With DFT-PBEsol, we obtain for monoclinic copper indium tungsten oxide CuInW$_2$O$_8$ (P2, No. 3) a unit cell volume of 137.9 Å³ and a number of atoms in the cell of 12.